First-principles data

r²SCAN gives monoclinic BaMg₃Pb₂ in C2/m a worst-axis resistivity scaling figure of merit ρ0 × λ of 68.9 ×10⁻¹⁶ Ω m².

r²SCAN gives Sr2CaLa in P4mm a worst-axis resistivity scaling figure of merit ρ0 × λ of 459 ×10⁻¹⁶ Ω m².

r²SCAN predicts that orthorhombic V₂IrSi in Immm has a worst-axis resistivity scaling figure of merit ρ0 × λ of 27.7 ×10⁻¹⁶ Ω m².

r²SCAN gives tetragonal AcNiSi₃ in I4mm a worst-axis resistivity scaling figure of merit ρ0 × λ of 57.9 ×10⁻¹⁶ Ω m².

r²SCAN gives tetragonal Ca₂Pd₃InGe₄ in P4̄m2 a worst-axis resistivity scaling figure of merit ρ0 × λ of 21.3 ×10⁻¹⁶ Ω m².

r²SCAN gives orthorhombic V₃Rh₂Pt in Imma a worst-axis resistivity scaling figure of merit ρ0 × λ of 14.4 ×10⁻¹⁶ Ω m² and a degree of transport spin polarisation of -2 %.

r²SCAN predicts that tetragonal Ca₂Ag₂In in P4/mbm has a worst-axis resistivity scaling figure of merit ρ0 × λ of 17.6 ×10⁻¹⁶ Ω m².

r²SCAN gives orthorhombic YAl in Cmcm a worst-axis resistivity scaling figure of merit ρ0 × λ of 44.6 ×10⁻¹⁶ Ω m².